At the optB86b-vdW level, In₂SiBr₆ (#225) shows a net moment of 0.00 μB per atom.